Simulation summary

Formula	Space group	Functional	Remark	Result
Heusler MnCo2Si	-	AM05	-	volume of the unit cell 171.0 Å³; number of atoms in the cell 16
orthorhombic NiCuZn2	Pmmm, no. 47	r2SCAN meta-GGA	-	volume of the unit cell 48.03 Å³; number of formula units Z 1
orthorhombic Sr4AuZn3	Pmm2, no. 25	HSE12	-	volume of the unit cell 257.1 Å³; number of formula units Z 1
orthorhombic TaZrTi2Si4	Pmmm, no. 47	WC	-	volume of the unit cell (Z = 1) 124.3 Å³
rhombohedral PbMgSeTe	R3m, no. 160	DFT-LDA	-	volume of the unit cell (hexagonal axes, 12 atoms) 312.7 Å³
monoclinic rubidium bichromate	C2/c, no. 15	r2SCAN meta-GGA	-	volume of the unit cell 781.4 Å³; number of formula units Z 4
tetragonal Sr2Mn2OTe2F2	I4/mmm, no. 139	CHGNet 0.3.0 (machine-learned potential)	-	volume of the unit cell (18 atoms) 391.9 Å³
monoclinic CoPt2Ni6	C2/m, no. 12	EAM (force field)	-	volume of the unit cell 205.9 Å³; number of atoms in the cell 18; volume per atom 11.44 Å³
InGa5N6	P3m1	TPSS	-	volume of the unit cell (Z = 1) 147.6 Å³
Rh2TiGe	Fm-3m	HSE06 hybrid DFT	-	volume of the unit cell (16 atoms) 225.2 Å³; volume per atom 14.08 Å³
PbSbO2Br	Cmcm	DFT (PBEsol)	-	volume of the unit cell 389.0 Å³; number of atoms in the cell 20; volume per atom 19.45 Å³
tetragonal TiFeBC	P4/nmm, no. 129	MACE-MPA-0 (machine-learned potential)	not the ground state	volume of the unit cell 75.75 Å³; number of atoms in the cell 8; volume per atom 9.469 Å³
Ti2N2S	P-3m1	r2SCAN meta-GGA	-	volume of the unit cell (Z = 1) 60.50 Å³
Ti35VBeGe35	P1	r2SCAN meta-GGA	-	volume of the unit cell (72 atoms) 1138 Å³; volume per atom 15.81 Å³
paramontroseite vanadium(IV) oxide	-	MACE-MPA-0 (machine-learned potential)	doubtful: it relaxed to a cell whose proportions differ from the given one's by over 8%	volume of the unit cell 137.0 Å³; number of atoms in the cell 12; volume per atom 11.42 Å³
rock-salt TiN	Fm-3m	DFT (PBE)	-	volume of the unit cell (Z = 4) 76.84 Å³; volume per atom 9.606 Å³